Computed values

Compound & Symmetry & Functional & Elastic shear modulus [GPa] & Young's modulus (Y) [GPa] & Negative ratio of transverse to axial strain & Density [g/cm³] & Bulk modulus B [GPa] & Universal elastic anisotropy (A$_U$) \\
\hline
Zr$_6$RhZn & R$\bar{3}$ & r2SCAN & 33.3 & 90.3 & 0.36 & 7.25 & 103 & 1.6 \\